Formula; Symmetry; Theory; Result
SrAgSn4; No. 11; r²SCAN; "energy above the convex hull 117 meV per atom; cohesion energy 3.14 eV atom⁻¹; density of states at the Fermi level 0.40 per eV per atom; bare Sommerfeld coefficient 5.64 mJ/(mol K²); mass per unit volume 6.78 g/cm³; heat of formation with spin-orbit effects included -0.191 eV atom⁻¹"
MnCoSb; No. 129; r²SCAN; "energy above the convex hull 17 meV per atom; cohesion energy 3.67 eV atom⁻¹; density of states at the Fermi level 0.35 per eV per atom; bare Sommerfeld coefficient 2.49 mJ/(mol K²); mass per unit volume 7.79 g/cm³; heat of formation with spin-orbit effects included -0.170 eV atom⁻¹"
Sr2Ag3; Immm; r²SCAN; "energy above the convex hull 32 meV per atom; cohesion energy 2.70 eV atom⁻¹; density of states at the Fermi level 0.39 per eV per atom; bare Sommerfeld coefficient 4.65 mJ/(mol K²); mass per unit volume 6.03 g/cm³"
Ti4Au3Zn2; C2/m; r²SCAN; "energy above the convex hull 97 meV per atom; cohesion energy 3.87 eV atom⁻¹; density of states at the Fermi level 0.51 per eV per atom; bare Sommerfeld coefficient 10.89 mJ/(mol K²); mass per unit volume 10.39 g/cm³; heat of formation with spin-orbit effects included -0.339 eV atom⁻¹"